Simulation summary

With vdW-DF-cx, we obtain for tetragonal VCoPd3Ni3 (space group P-4m2) (remark: doubtful; another spin order may be lower) a magnetic moment of 3.10 μB per formula unit.
Calculations on rhombohedral TiBiMn2O6 (space group R3) with r²SCAN (remark: another spin order may be lower) yield a magnetic moment of 1.0 μB/formula unit.
With PBEsol, we obtain for tetragonal FeAu5Ag2 (space group I4/mmm) (remark: another spin order may be lower) a net moment of 3.27 μB/formula unit.
With r2SCAN+rVV10, we obtain for NaBaBi (space group P-62m) a magnetic moment per formula unit of 0.00 μB.
Calculations on monoclinic Na2S4O6·2H2O (space group C2) with r2SCAN+rVV10 yield a magnetic moment of 0.00 μB/formula unit.
Calculations on monoclinic U2Ti3Si4 (space group P21/c) with r²SCAN yield a total spin moment of 0.48 μB per formula unit.
Calculations on trigonal Ti8Al4CN3 (space group P-3m1) with r²SCAN yield a magnetic moment of 0.00 μB/formula unit.
Calculations on TaNi5PdTe2 (space group C2/m) with r²SCAN yield a net magnetic moment of 0.00 μB/formula unit.